DFT results

LaAl(PO4)2 [P-3, #147]
functional: r2SCAN
electric field gradient (EFG) Vzz at lanthanum nuclei: -10.1 ×10²¹ V/m²
asymmetry parameter of the electric field gradient at La: 0.00
absolute value of the nuclear quadrupole coupling constant of lanthanum: 50.3 MHz
highest-frequency La NQR line: 10.8 MHz
electric field gradient (EFG) Vzz at aluminum nuclei: -0.32 ×10²¹ V/m²
asymmetry parameter of the electric field gradient at Al: 0.00

baddeleyite-type tantalum oxide nitride
functional: r2SCAN
electric field gradient (EFG) Vzz at tantalum nuclei: -13.6 ×10²¹ V/m²
asymmetry parameter of the electric field gradient at Ta: 0.75
absolute value of the nuclear quadrupole coupling constant of tantalum: 1042 MHz
highest-frequency Ta NQR line: 210 MHz
electric field gradient (EFG) Vzz at oxygen nuclei: -2.97 ×10²¹ V/m²
asymmetry parameter of the electric field gradient at O: 0.91

HgGaAlS4 [I-4]
functional: r2SCAN
electric field gradient (EFG) Vzz at gallium nuclei: 0.94 ×10²¹ V/m²
asymmetry parameter of the electric field gradient at Ga: 0.00
absolute value of the nuclear quadrupole coupling constant of gallium: 3.87 MHz
highest-frequency Ga NQR line: 1.93 MHz
electric field gradient (EFG) Vzz at aluminum nuclei: -0.43 ×10²¹ V/m²
asymmetry parameter of the electric field gradient at Al: 0.00

SrSiTeO6 [P312]
functional: r2SCAN
electric field gradient (EFG) Vzz at tellurium nuclei: 3.36 ×10²¹ V/m²
asymmetry parameter of the electric field gradient at Te: 0.00
electric field gradient (EFG) Vzz at oxygen nuclei: 10.0 ×10²¹ V/m²
asymmetry parameter of the electric field gradient at O: 0.68
absolute value of the nuclear quadrupole coupling constant of oxygen: 6.22 MHz
highest-frequency O NQR line: 1.73 MHz

In8Ga2Sn [C2/m, #12]
functional: r2SCAN
electric field gradient (EFG) Vzz at gallium nuclei: 2.72 ×10²¹ V/m²
asymmetry parameter of the electric field gradient at Ga: 0.32
absolute value of the nuclear quadrupole coupling constant of gallium: 11.2 MHz
highest-frequency Ga NQR line: 5.72 MHz
electric field gradient (EFG) Vzz at tin nuclei: -6.26 ×10²¹ V/m²
asymmetry parameter of the electric field gradient at Sn: 0.28

LaY2Al6 [P6/mmm, #191]
functional: r2SCAN
electric field gradient (EFG) Vzz at lanthanum nuclei: -3.63 ×10²¹ V/m²
asymmetry parameter of the electric field gradient at La: 0.00
absolute value of the nuclear quadrupole coupling constant of lanthanum: 18.1 MHz
highest-frequency La NQR line: 3.87 MHz
electric field gradient (EFG) Vzz at yttrium nuclei: -3.19 ×10²¹ V/m²
asymmetry parameter of the electric field gradient at Y: 0.00

Ni3RhZn [P21/m, #11]
functional: r2SCAN
electric field gradient (EFG) Vzz at rhodium nuclei: 2.21 ×10²¹ V/m²
asymmetry parameter of the electric field gradient at Rh: 0.07
electric field gradient (EFG) Vzz at zinc nuclei: 0.74 ×10²¹ V/m²
asymmetry parameter of the electric field gradient at Zn: 0.49
absolute value of the nuclear quadrupole coupling constant of zinc: 2.17 MHz
highest-frequency Zn NQR line: 0.623 MHz

ordered Hf0.75Ti0.25N [Pm-3m, #221]
functional: r2SCAN
electric field gradient (EFG) Vzz at hafnium nuclei: 1.17 ×10²¹ V/m²
asymmetry parameter of the electric field gradient at Hf: 0.00
absolute value of the nuclear quadrupole coupling constant of hafnium: 95.3 MHz
highest-frequency Hf NQR line: 20.4 MHz

KLaP2S6 [P21/c, #14]
functional: r2SCAN
electric field gradient (EFG) Vzz at potassium nuclei: 0.73 ×10²¹ V/m²
asymmetry parameter of the electric field gradient at K: 0.47
absolute value of the nuclear quadrupole coupling constant of potassium: 1.06 MHz
highest-frequency K NQR line: 0.550 MHz
electric field gradient (EFG) Vzz at lanthanum nuclei: 3.73 ×10²¹ V/m²
asymmetry parameter of the electric field gradient at La: 0.35

Ag4CoF7 [P-1, #2]
functional: r2SCAN+U
electric field gradient (EFG) Vzz at cobalt nuclei: 17.4 ×10²¹ V/m²
asymmetry parameter of the electric field gradient at Co: 0.44
absolute value of the nuclear quadrupole coupling constant of cobalt: 177 MHz
highest-frequency Co NQR line: 37.1 MHz

CaFeCoC2 [I-4m2]
functional: r2SCAN
electric field gradient (EFG) Vzz at calcium nuclei: -2.66 ×10²¹ V/m²
asymmetry parameter of the electric field gradient at Ca: 0.00
absolute value of the nuclear quadrupole coupling constant of calcium: 2.62 MHz
highest-frequency Ca NQR line: 0.562 MHz
electric field gradient (EFG) Vzz at iron nuclei: 2.53 ×10²¹ V/m²
asymmetry parameter of the electric field gradient at Fe: 0.00

CeZr2GeO8 [I-42m, #121]
functional: r2SCAN
electric field gradient (EFG) Vzz at cerium nuclei: -11.8 ×10²¹ V/m²
asymmetry parameter of the electric field gradient at Ce: 0.00
electric field gradient (EFG) Vzz at zirconium nuclei: 12.5 ×10²¹ V/m²
asymmetry parameter of the electric field gradient at Zr: 0.00
absolute value of the nuclear quadrupole coupling constant of zirconium: 53.4 MHz
highest-frequency Zr NQR line: 16.0 MHz

Li4FeVTe2O12 [P1, #1]
functional: r2SCAN+U
electric field gradient (EFG) Vzz at iron nuclei: 3.09 ×10²¹ V/m²
asymmetry parameter of the electric field gradient at Fe: 0.06
electric field gradient (EFG) Vzz at vanadium nuclei: -2.53 ×10²¹ V/m²
asymmetry parameter of the electric field gradient at V: 0.42
absolute value of the nuclear quadrupole coupling constant of vanadium: 3.18 MHz
highest-frequency V NQR line: 0.668 MHz

LaFe2Ga2B [P4/mmm]
functional: r2SCAN
electric field gradient (EFG) Vzz at gallium nuclei: 1.62 ×10²¹ V/m²
asymmetry parameter of the electric field gradient at Ga: 0.18
absolute value of the nuclear quadrupole coupling constant of gallium: 6.69 MHz
highest-frequency Ga NQR line: 3.36 MHz
electric field gradient (EFG) Vzz at boron nuclei: 1.38 ×10²¹ V/m²
asymmetry parameter of the electric field gradient at B: 0.05

ScTaIr2Sb2 [Pmn21, #31]
functional: r2SCAN
electric field gradient (EFG) Vzz at scandium nuclei: 1.18 ×10²¹ V/m²
asymmetry parameter of the electric field gradient at Sc: 0.25
absolute value of the nuclear quadrupole coupling constant of scandium: 6.27 MHz
highest-frequency Sc NQR line: 1.34 MHz
electric field gradient (EFG) Vzz at tantalum nuclei: 2.78 ×10²¹ V/m²
asymmetry parameter of the electric field gradient at Ta: 0.79

TiV2Se4 [Fdd2, #43]
functional: r2SCAN
electric field gradient (EFG) Vzz at titanium nuclei: -3.62 ×10²¹ V/m²
asymmetry parameter of the electric field gradient at Ti: 0.52
absolute value of the nuclear quadrupole coupling constant of titanium: 21.6 MHz
highest-frequency Ti NQR line: 4.50 MHz
electric field gradient (EFG) Vzz at vanadium nuclei: -1.60 ×10²¹ V/m²
asymmetry parameter of the electric field gradient at V: 0.74

AgScTe2 [P2/m, #10]
functional: r2SCAN+rVV10
electric field gradient (EFG) Vzz at silver nuclei: -3.80 ×10²¹ V/m²
asymmetry parameter of the electric field gradient at Ag: 0.49

BaLa2Mg3 [P4/mmm, #123]
functional: r2SCAN
electric field gradient (EFG) Vzz at barium nuclei: -8.53 ×10²¹ V/m²
asymmetry parameter of the electric field gradient at Ba: 0.00
absolute value of the nuclear quadrupole coupling constant of barium: 48.7 MHz
highest-frequency Ba NQR line: 24.3 MHz
electric field gradient (EFG) Vzz at lanthanum nuclei: 3.88 ×10²¹ V/m²
asymmetry parameter of the electric field gradient at La: 0.00

G-phase Ta6Fe16Si7 [Fm-3m, #225]
functional: r2SCAN
electric field gradient (EFG) Vzz at tantalum nuclei: 7.23 ×10²¹ V/m²
asymmetry parameter of the electric field gradient at Ta: 0.00
absolute value of the nuclear quadrupole coupling constant of tantalum: 555 MHz
highest-frequency Ta NQR line: 119 MHz

TlNi2IrO6 [R3, #146]
functional: r2SCAN+U
electric field gradient (EFG) Vzz at thallium nuclei: 25.1 ×10²¹ V/m²
asymmetry parameter of the electric field gradient at Tl: 0.00

ZrWMn [Imma, #74]
functional: r2SCAN
electric field gradient (EFG) Vzz at zirconium nuclei: -2.19 ×10²¹ V/m²
asymmetry parameter of the electric field gradient at Zr: 0.81
absolute value of the nuclear quadrupole coupling constant of zirconium: 9.32 MHz
highest-frequency Zr NQR line: 2.54 MHz
electric field gradient (EFG) Vzz at tungsten nuclei: 9.90 ×10²¹ V/m²
asymmetry parameter of the electric field gradient at W: 0.41

Ba2Zn2Si3 [Cmcm, #63]
functional: r2SCAN
electric field gradient (EFG) Vzz at zinc nuclei: 3.93 ×10²¹ V/m²
asymmetry parameter of the electric field gradient at Zn: 0.38
absolute value of the nuclear quadrupole coupling constant of zinc: 11.6 MHz
highest-frequency Zn NQR line: 3.39 MHz

TiSn2 [I4/mcm, #140]
functional: r2SCAN
electric field gradient (EFG) Vzz at titanium nuclei: -4.90 ×10²¹ V/m²
asymmetry parameter of the electric field gradient at Ti: 0.00
absolute value of the nuclear quadrupole coupling constant of titanium: 29.2 MHz
highest-frequency Ti NQR line: 6.27 MHz
electric field gradient (EFG) Vzz at tin nuclei: 30.1 ×10²¹ V/m²
asymmetry parameter of the electric field gradient at Sn: 0.96

La4COS2 [P2/m, #10]
functional: r2SCAN
electric field gradient (EFG) Vzz at carbon nuclei: 0.39 ×10²¹ V/m²
asymmetry parameter of the electric field gradient at C: 0.32
electric field gradient (EFG) Vzz at oxygen nuclei: -0.87 ×10²¹ V/m²
asymmetry parameter of the electric field gradient at O: 0.46
absolute value of the nuclear quadrupole coupling constant of oxygen: 0.541 MHz
highest-frequency O NQR line: 0.156 MHz

ZrZn3 [P63/mmc, #194]
functional: r2SCAN
electric field gradient (EFG) Vzz at zirconium nuclei: 4.67 ×10²¹ V/m²
asymmetry parameter of the electric field gradient at Zr: 0.05
absolute value of the nuclear quadrupole coupling constant of zirconium: 19.9 MHz
highest-frequency Zr NQR line: 5.95 MHz
electric field gradient (EFG) Vzz at zinc nuclei: 4.47 ×10²¹ V/m²
asymmetry parameter of the electric field gradient at Zn: 0.68

Sc2Mo3Si4 [Pnma]
functional: r2SCAN
electric field gradient (EFG) Vzz at scandium nuclei: -1.04 ×10²¹ V/m²
asymmetry parameter of the electric field gradient at Sc: 0.84
absolute value of the nuclear quadrupole coupling constant of scandium: 5.51 MHz
highest-frequency Sc NQR line: 1.09 MHz

TaPt2Zn2 [Cmmm, #65]
functional: r2SCAN
electric field gradient (EFG) Vzz at tantalum nuclei: 8.74 ×10²¹ V/m²
absolute value of the nuclear quadrupole coupling constant of tantalum: 670 MHz
highest-frequency Ta NQR line: 143 MHz
electric field gradient (EFG) Vzz at zinc nuclei: 3.40 ×10²¹ V/m²
asymmetry parameter of the electric field gradient at Zn: 0.53

Fe2RhSe4 [C2/m, #12]
functional: r2SCAN+rVV10
electric field gradient (EFG) Vzz at iron nuclei: 4.33 ×10²¹ V/m²
asymmetry parameter of the electric field gradient at Fe: 0.52
electric field gradient (EFG) Vzz at rhodium nuclei: -2.17 ×10²¹ V/m²
asymmetry parameter of the electric field gradient at Rh: 0.72

Mg2Al3MoS8 [R-3m, #166]
functional: r2SCAN
electric field gradient (EFG) Vzz at magnesium nuclei: -0.27 ×10²¹ V/m²
asymmetry parameter of the electric field gradient at Mg: 0.00
absolute value of the nuclear quadrupole coupling constant of magnesium: 1.28 MHz
highest-frequency Mg NQR line: 0.383 MHz
electric field gradient (EFG) Vzz at aluminum nuclei: 0.26 ×10²¹ V/m²
asymmetry parameter of the electric field gradient at Al: 0.94

silver(I) sulfide [P4/nmm, #129]
functional: r2SCAN
electric field gradient (EFG) Vzz at silver nuclei: -16.3 ×10²¹ V/m²
asymmetry parameter of the electric field gradient at Ag: 0.04
electric field gradient (EFG) Vzz at sulfur nuclei: -1.41 ×10²¹ V/m²
asymmetry parameter of the electric field gradient at S: 0.00
absolute value of the nuclear quadrupole coupling constant of sulfur: 2.37 MHz
highest-frequency S NQR line: 1.19 MHz

Rb2Cr3MoF12 [C2/m, #12]
functional: r2SCAN+U
electric field gradient (EFG) Vzz at rubidium nuclei: -4.20 ×10²¹ V/m²
asymmetry parameter of the electric field gradient at Rb: 0.37
absolute value of the nuclear quadrupole coupling constant of rubidium: 13.5 MHz
highest-frequency Rb NQR line: 6.93 MHz
electric field gradient (EFG) Vzz at molybdenum nuclei: -8.33 ×10²¹ V/m²
asymmetry parameter of the electric field gradient at Mo: 0.71

L10 CoNi [P4/mmm, #123]
functional: r2SCAN
electric field gradient (EFG) Vzz at cobalt nuclei: -3.32 ×10²¹ V/m²
asymmetry parameter of the electric field gradient at Co: 0.00
absolute value of the nuclear quadrupole coupling constant of cobalt: 33.8 MHz
highest-frequency Co NQR line: 7.23 MHz
electric field gradient (EFG) Vzz at nickel nuclei: -0.88 ×10²¹ V/m²
asymmetry parameter of the electric field gradient at Ni: 0.00